First-principles data

Calculations on an isolated Pd impurity in Ti8N5 [P-4m2, No. 115] with r2SCAN meta-GGA yield a heat of solution of Pd on N's site of 2.73 eV, a heat of solution of Pd on N's site at saturation of 3.60 eV and a change of volume by one atom of Pd on N's site of 19.0 Å³.